Computed values

Q: What does CCSD(T) embedded in RPA+ give for Hf vacancy (V<sub>Hf</sub>) diffusion in monoclinic HfO<sub>2</sub> (charge state -4) (remark: not checked against measurements)?
A: The activation energy for one hop over the second-shortest distance (3.42 Å) is 3.21 eV.

Q: What does r2SCAN give for vacancy-assisted diffusion of substitutional N on O sites in bixbyite Y<sub>2</sub>O<sub>3</sub> in Ia-3, #206 (charge state -1) (remark: At the highest saddle the closed shell isn't the lowest electronic state)?
A: The 3D migration barrier is 2.53 eV and the energy of the highest-lying transition state in which the impurity atom moves is 2.51 eV.

Q: What does HSE06 give for Li diffusing interstitially in zincblende AlAs in F-43m, #216 (charge state +1)?
A: The 3D migration barrier is 0.67 eV.

Q: What does HSE06 give for Cr diffusing interstitially in rhombohedral LaAlO<sub>3</sub> in R-3c, #167 (charge state +2, unpaired electrons: 4)?
A: The 3D migration barrier is 1.89 eV.

Q: What does r2SCAN give for vacancy-assisted diffusion of substitutional Y on Ga sites in β-Ga<sub>2</sub>O<sub>3</sub> (charge state -3) (remark: r2SCAN's barrier changed by +0.34 eV from the smaller supercell to the larger, so it may not be converged in the cell's size; In r2SCAN a form with the empty site further from the guest, or the host further rearranged, lies up to 0.2 eV below the lowest compact form; this method missed its lab check)?
A: The ΔE<sub>m</sub> ([0 1 0] direction) is 1.85 eV.

Task: estimate the r2SCAN result for Br diffusing interstitially in zincblende ZnSe (charge state +1) (remark: this method missed its lab check).
Answer: 3D migration barrier 0.66 eV

Q: What does r2SCAN give for As diffusing interstitially in zincblende CdTe (charge state -1) (remark: this method missed its lab check)?
A: The 3D migration barrier is 0.53 eV.

Q: What does RPA+ on HSE06's orbitals give for vacancy-assisted diffusion of substitutional P on Si sites in 4H-SiC (charge state -2, unpaired electrons: 1) (remark: The program warned of gap_may_close and lost_moment; this method missed its lab check)?
A: The migration energy within the (0 0 1) plane is 3.33 eV.